DFT results

PET-OMat-S (machine-learned potential) gives Co (cobalt) (No. 225) a cell volume V of 43.47 Å³ and a number of atoms in the cell of 4.
PBEsol gives Sr5Cu (P4/mmm) a unit cell volume (Z = 1) of 251.2 Å³ and a volume per atom of 41.87 Å³.